Simulation summary

Formula & Symmetry & System & Method & Computed band gap E$_{g}$ [eV] \\
\hline
AuCa$_{2}$P & R3m & at the lattice parameters of Ba$_{2}$AuP & LDA & 1.1 \\